Simulation summary

| compound | symmetry | case | method | remark | cleavage energy E<sub>cl</sub> [J/m^2] |
|---|---|---|---|---|---|
| gamma-InSe | - | 2D sheet, 1 layer | PBE+D3(BJ) | - | 0.31 |
| ZnGeBr<sub>6</sub> | #146 | 2D sheet, 1 layer | PET-MAD-S 1.6+D3(BJ) (machine-learned potential) | - | 0.22 |
| FeOCl | #59 | 2D sheet, 1 layer | rVV10 | not the ground state | 0.30 |
| 1T-TiTe<sub>2</sub> | - | 2D sheet, 1 layer | PBE+D3(BJ) | - | 0.64 |
| As<sub>2</sub>S<sub>3</sub> | #14 | 2D sheet, 2 layers | PBE+D3(BJ) | - | 0.41 |
| Zr<sub>3</sub>S<sub>4</sub>Se<sub>2</sub> | #12 | 2D sheet, 2 layers | MACE-MPA-0+D3(BJ) (machine-learned potential) | - | 0.42 |
| graphite (C) | #194 | 2D sheet, 2 layers | rev-vdW-DF2 | - | 0.39 |
| Bi<sub>3</sub>SbTe<sub>6</sub> | #8 | 2D sheet, 2 layers | PET-OMAD-S+D3(BJ) (machine-learned potential) | - | 0.74 |
| GeSb2STe3 | R3m | sheet, 2 layers | DFT-LDA | - | 0.32 |
| SnZr<sub>2</sub>HfS<sub>8</sub> | #8 | 2D sheet, 2 layers | PET-OMat-S+D3(BJ) (machine-learned potential) | - | 0.40 |
| SnTaS<sub>4</sub> | #10 | 2D sheet, 2 layers | PBE+D3(BJ) | - | 0.43 |
| SnSSe | Cm | sheet, 2 layers | PET-MAD-S 1.6+D3(BJ) (machine-learned potential) | - | 0.30 |
| GaTlSeTe | #160 | 2D sheet, 2 layers | PBE+D3(BJ) | - | 0.33 |
| LiOH | #129 | 2D sheet, 1 layer | DFT-LDA | - | 0.32 |
| 1T-SnSe<sub>2</sub> | - | 2D sheet, 2 layers | PBE+D3 | - | 0.32 |
| HfSSe | P3m1 | sheet, 4 layers | PET-OMat-S+D3(BJ) (machine-learned potential) | - | 0.43 |
| Sb<sub>2</sub>Te<sub>3</sub> | #62 | 2D sheet, 1 layer | PBE+D4 | - | 0.44 |
| TaMoS4 | Pm | sheet, 1 layer | PBE+D3(BJ) | - | 0.58 |
| TiSnS4 | P2/m | sheet, 1 layer | DFT-LDA | - | 0.29 |
| Sn<sub>2</sub>S<sub>3</sub>Se | #6 | 2D sheet, 4 layers | PET-OMat-S+D3(BJ) (machine-learned potential) | - | 0.34 |
| ZrHf<sub>2</sub>Se<sub>6</sub> | #162 | 2D sheet, 4 layers | r2SCAN+D3(BJ)-ATM | - | 0.28 |
| InGaSSe | R3m | sheet, 3 layers | DFT-LDA | - | 0.10 |
| Sb<sub>2</sub>Se<sub>3</sub> | #62 | 2D sheet, 2 layers | PBE+D3(BJ) | - | 0.56 |
| YScCl2 | P2/m | sheet, 1 layer | PBE+D3(BJ) | - | 0.25 |
| GeBi<sub>2</sub>Te<sub>4</sub> | #166 | 2D sheet, 2 layers | rVV10 | - | 0.42 |
| Cd<sub>2</sub>SbPS<sub>6</sub> | #8 | 2D sheet, 2 layers | PET-MAD-S 1.6+D3(BJ) (machine-learned potential) | - | 0.31 |
| SnZrSe<sub>4</sub> | #10 | 2D sheet, 1 layer | DFT-LDA | - | 0.26 |
| CaFCl | #156 | 2D sheet, 1 layer | PBE+D3(BJ) | - | 0.30 |
| Pt<sub>3</sub>VSe<sub>8</sub> | #164 | 2D sheet, 1 layer | PBE+D3(BJ) | - | 0.72 |
| Bi<sub>2</sub>Te<sub>3</sub> | #166 | 2D sheet, 2 layers | DFT-LDA | - | 0.39 |
| Bi<sub>2</sub>Sb<sub>4</sub>Te<sub>9</sub> | #12 | 2D sheet, 2 layers | PBE+D3(BJ) | - | 0.46 |
| Mo<sub>3</sub>WS<sub>8</sub> | #6 | 2D sheet, 1 layer | SevenNet-l3i5+D3(BJ) (machine-learned potential) | - | 0.53 |